{"formula": "BaGaAlO4", "sg": "C2", "xc": "DFT (r2SCAN)", "elastic constant C11 [GPa]": 123, "elastic constant C12 [GPa]": 64.0, "elastic constant C13 [GPa]": 49.8, "elastic constant C22 [GPa]": 118, "elastic constant C23 [GPa]": 50.1, "elastic constant C33 [GPa]": 138}
{"formula": "NbTeO5", "sg": "P1", "xc": "DFT (r2SCAN)", "elastic constant C24 [GPa]": 7.1, "elastic constant C25 [GPa]": -32.1, "elastic constant C26 [GPa]": 24.5, "elastic constant C34 [GPa]": 45.2, "elastic constant C35 [GPa]": 27.0, "elastic constant C36 [GPa]": -7.6}
{"formula": "LaRhCN", "sg": "P4/nmm", "xc": "DFT (r2SCAN)", "remark": "elastically unstable", "elastic constant C11 [GPa]": 206, "elastic constant C12 [GPa]": 214, "elastic constant C13 [GPa]": 106, "elastic constant C33 [GPa]": 343, "elastic constant C44 [GPa]": 67.6, "elastic constant C66 [GPa]": 148}
{"formula": "CsKMnBr4", "sg": "P2_1/m", "xc": "r2SCAN+U+rVV10", "remark": "elastically unstable", "elastic constant C44 [GPa]": 5.6, "elastic constant C55 [GPa]": 6.4, "elastic constant C66 [GPa]": -0.9, "elastic constant C15 [GPa]": -8.0, "elastic constant C25 [GPa]": -0.2, "elastic constant C35 [GPa]": 2.8}